DFT results

Y-Pd-Zn compound Y₄Pd₃Zn (space group Pmm2) / r2SCAN meta-GGA / reflectance (450 nm) 45 % / reflectance (550 nm) 54 % / reflectance (633 nm) 55 % / reflectance (650 nm) 54 %
Ba₆Br₃PSe₂ (space group C2/m) / r2SCAN+rVV10 / reflectance (450 nm) 12 % / reflectance (550 nm) 11 % / reflectance (633 nm) 5 % / reflectance (650 nm) 4 %
Ca-Ag compound Ca₅Ag₃ (space group I4/mcm) / r2SCAN meta-GGA / reflectance (450 nm) 67 % / reflectance (550 nm) 73 % / reflectance (633 nm) 77 % / reflectance (650 nm) 78 %
BaSr2Zn9 (space group R-3m) / r2SCAN meta-GGA / reflectance (450 nm) 60 % / reflectance (550 nm) 65 % / reflectance (633 nm) 78 % / reflectance (650 nm) 79 %
Pd-Au-In compound PdAuIn₂ (space group P-3m1) / r2SCAN meta-GGA / reflectance (450 nm) 57 % / reflectance (550 nm) 67 % / reflectance (633 nm) 70 % / reflectance (650 nm) 71 %
CaPtSb (space group Pnma) / r2SCAN meta-GGA / reflectance (450 nm) 39 % / reflectance (550 nm) 36 % / reflectance (633 nm) 35 % / reflectance (650 nm) 37 %
Pd-Cu-Zn-Al compound PdCuZnAl (space group P4mm) / r2SCAN meta-GGA / reflectance (450 nm) 38 % / reflectance (550 nm) 74 % / reflectance (633 nm) 81 % / reflectance (650 nm) 81 %
Ca-Ag-In compound CaAg₁₀In₂ (space group Fmmm) / r2SCAN meta-GGA / reflectance (450 nm) 75 % / reflectance (550 nm) 81 % / reflectance (633 nm) 83 % / reflectance (650 nm) 83 %
Zr-Ni-Ru compound ZrNi₄Ru (space group F-43m) / r2SCAN meta-GGA / reflectance (450 nm) 59 % / reflectance (550 nm) 60 % / reflectance (633 nm) 57 % / reflectance (650 nm) 58 %
Zr-Ta-Ru compound ZrTa₃Ru₄ (space group Pmmm) / r2SCAN meta-GGA / reflectance (450 nm) 54 % / reflectance (550 nm) 49 % / reflectance (633 nm) 46 % / reflectance (650 nm) 46 %
tantalum nickel boride (TaNiB₃) (space group Cmcm) / r2SCAN meta-GGA / reflectance (450 nm) 50 % / reflectance (550 nm) 54 % / reflectance (633 nm) 53 % / reflectance (650 nm) 53 %
Ba-Sr-Ca-Pt compound Ba₂SrCaPt (space group P4/mmm) / r2SCAN meta-GGA / reflectance (450 nm) 28 % / reflectance (550 nm) 58 % / reflectance (633 nm) 59 % / reflectance (650 nm) 58 %